Simulation summary

Task: estimate the DFT (r2SCAN) result for NbFe$_2$B$_4$ (niobium iron boride) [Immm].
Answer: elastic shear modulus 196 GPa, E 464 GPa, ν 0.18, D$_{calc}$ 6.77 g/cm3, bulk modulus B 242 GPa and universal anisotropy index A^U 0.09

Task: estimate the DFT (r2SCAN) result for LiRuO$_2$ (lithium ruthenium oxide) [C2/m].
Answer: elastic shear modulus 56 GPa and E 146 GPa

Q: What does DFT (r2SCAN) give for Ca3Al2O6 [R-3]?
A: The elastic shear modulus is 57 GPa and the E is 146 GPa.
When Ca3Al2O6 (Pa-3) is measured, the Young's modulus is 145 GPa.

Task: estimate the r²SCAN+rVV10 result for BeGa$_2$Te$_4$ (beryllium gallium telluride) [I-4].
Answer: elastic shear modulus 27 GPa and E 66 GPa

Task: estimate the DFT (r2SCAN) result for Mg3IrCu [Cmcm].
Answer: elastic shear modulus 33.9 GPa, E 88.6 GPa, ν 0.31, D$_{calc}$ 6.73 g/cm3, bulk modulus B 71.4 GPa and universal anisotropy index A^U 6.2

Task: estimate the DFT (r2SCAN) result for Pb$_2$CdUO$_8$ (lead cadmium uranium oxide) [Pmmm].
Answer: elastic shear modulus 46 GPa and E 123 GPa

Q: What does DFT (r2SCAN) give for Fe2Sb3Se [Pm]?
A: The elastic shear modulus is 56.5 GPa, the E is 130 GPa, the ν is 0.15, the D$_{calc}$ is 7.65 g/cm3, the bulk modulus B is 58.5 GPa and the universal anisotropy index A^U is 1.6.

Q: What does DFT (r2SCAN) give for Sc$_2$SbO [Pmmn]?
A: The elastic shear modulus is 33.1 GPa, the E is 89.8 GPa, the ν is 0.36, the D$_{calc}$ is 5.24 g/cm3, the bulk modulus B is 102 GPa and the universal anisotropy index A^U is 10.

Task: estimate the DFT (r2SCAN) result for Y7TiIr16O48 [P31m].
Answer: elastic shear modulus 58 GPa and E 157 GPa

Task: estimate the DFT (r2SCAN) result for Sc$_4$Mo$_2$Ga$_3$C$_3$ (scandium molybdenum gallium carbide) [C2/c].
Answer: elastic shear modulus 81.7 GPa, E 204 GPa, ν 0.25, D$_{calc}$ 5.61 g/cm3, bulk modulus B 135 GPa and universal anisotropy index A^U 0.01

Task: estimate the DFT (r2SCAN) result for La$_2$Mg$_4$IrCu intermetallic [Amm2].
Answer: elastic shear modulus 24.2 GPa, E 63.7 GPa, ν 0.32, D$_{calc}$ 5.67 g/cm3, bulk modulus B 57.4 GPa and universal anisotropy index A^U 2.4

Q: What does DFT (r2SCAN) give for La$_3$YZr$_4$O$_{14}$ (lanthanum yttrium zirconium oxide) [R-3m]?
A: The elastic shear modulus is 90.7 GPa, the E is 231 GPa, the ν is 0.27, the D$_{calc}$ is 5.87 g/cm3, the bulk modulus B is 171 GPa and the universal anisotropy index A^U is 0.01.

Q: What does DFT (r2SCAN) give for Ag$_6$Al intermetallic [I4/mmm]?
A: The elastic shear modulus is 30.4 GPa, the E is 83.3 GPa, the ν is 0.37, the D$_{calc}$ is 9.43 g/cm3, the bulk modulus B is 105 GPa and the universal anisotropy index A^U is 1.7.

Task: estimate the DFT (r2SCAN) result for LaPdAs [P63/mmc].
Answer: elastic shear modulus 42 GPa and E 111 GPa

Q: What does DFT (r2SCAN) give for Sr2Pt4AuIn3 [P-4m2]?
A: The elastic shear modulus is 20.5 GPa, the E is 57.3 GPa, the ν is 0.40, the D$_{calc}$ is 11.1 g/cm3, the bulk modulus B is 90.8 GPa and the universal anisotropy index A^U is 0.29.

Q: What does r²SCAN+rVV10 give for V$_3$O$_{10}$As [P-4m2]?
A: The elastic shear modulus is 40.4 GPa, the E is 101 GPa, the ν is 0.25, the D$_{calc}$ is 3.73 g/cm3, the bulk modulus B is 46.5 GPa and the universal anisotropy index A^U is 2.9.

Task: estimate the DFT (r2SCAN) result for ZnPtS$_2$ (zinc platinum sulfide) [P4$_2$/mmc].
Answer: elastic shear modulus 27 GPa and E 76 GPa

Task: estimate the r²SCAN+rVV10 result for La4PtTeSe2 [P2/m].
Answer: elastic shear modulus 30.1 GPa, E 78.4 GPa, ν 0.30, D$_{calc}$ 7.25 g/cm3, bulk modulus B 66.2 GPa and universal anisotropy index A^U 1.2

Q: What does DFT (r2SCAN) give for quaternary Heusler MnFeCoGa [F-43m]?
A: The elastic shear modulus is 58 GPa and the E is 153 GPa.

Task: estimate the DFT (r2SCAN) result for Ca$_9$C$_2$Sb$_2$Te [P-3m1].
Answer: elastic shear modulus 34 GPa and E 80 GPa

Q: What does DFT (r2SCAN) give for LiCaAl$_3$N$_4$ (lithium calcium aluminum nitride) [I4$_1$/a]?
A: The elastic shear modulus is 86 GPa and the E is 212 GPa.

Task: estimate the DFT (r2SCAN) result for Pt$_6$ZnGa intermetallic [P4/mmm].
Answer: elastic shear modulus 80.4 GPa, E 217 GPa, ν 0.35, D$_{calc}$ 18.2 g/cm3, bulk modulus B 238 GPa and universal anisotropy index A^U 0.43

Q: What does DFT (r2SCAN) give for BaRhPd$_2$In$_4$ intermetallic [R-3m]?
A: The elastic shear modulus is 30.4 GPa, the E is 79.1 GPa, the ν is 0.30, the D$_{calc}$ is 8.15 g/cm3, the bulk modulus B is 62.5 GPa and the universal anisotropy index A^U is 2.1.

Q: What does r²SCAN+U give for Ca$_5$MnO$_6$ (calcium manganese oxide) [C2/m]?
A: The elastic shear modulus is 77.7 GPa, the E is 192 GPa, the ν is 0.24, the D$_{calc}$ is 3.66 g/cm3, the bulk modulus B is 122 GPa and the universal anisotropy index A^U is 0.00.

Task: estimate the r²SCAN+U result for SnV$_3$O$_8$ (tin vanadium oxide) [Cm].
Answer: elastic shear modulus 58.8 GPa, E 158 GPa, ν 0.34, D$_{calc}$ 4.54 g/cm3, bulk modulus B 164 GPa and universal anisotropy index A^U 0.96

Task: estimate the DFT (r2SCAN) result for VNi$_9$Si$_2$ (vanadium nickel silicide) [P4/mmm].
Answer: elastic shear modulus 115 GPa, E 297 GPa, ν 0.29, D$_{calc}$ 8.33 g/cm3, bulk modulus B 239 GPa and universal anisotropy index A^U 0.46

Task: estimate the DFT (r2SCAN) result for SrMgAu2Si [I-4m2].
Answer: elastic shear modulus 23.7 GPa, E 64.4 GPa, ν 0.36, D$_{calc}$ 8.19 g/cm3, bulk modulus B 74.8 GPa and universal anisotropy index A^U 0.44

Q: What does DFT (r2SCAN) give for AlZnAsSe [P3m1]?
A: The elastic shear modulus is 37 GPa and the E is 93 GPa.

Task: estimate the r²SCAN+U result for SrNiTiP$_3$O$_{12}$ [R3].
Answer: elastic shear modulus 50.7 GPa, E 115 GPa, ν 0.13, D$_{calc}$ 3.55 g/cm3, bulk modulus B 43.7 GPa and universal anisotropy index A^U 0.97

Q: What does DFT (r2SCAN) give for CaLa$_{14}$Al intermetallic [P4/mmm]?
A: The elastic shear modulus is 15.7 GPa, the E is 38.4 GPa, the ν is 0.22, the D$_{calc}$ is 5.79 g/cm3, the bulk modulus B is 23.1 GPa and the universal anisotropy index A^U is 1.1.

Q: What does DFT (r2SCAN) give for NiPtZn$_3$Si (nickel platinum zinc silicide) [F-43m]?
A: The elastic shear modulus is 49 GPa and the E is 133 GPa.

Task: estimate the DFT (r2SCAN) result for Li$_2$Tl intermetallic [Cmcm].
Answer: elastic shear modulus 19 GPa and E 47 GPa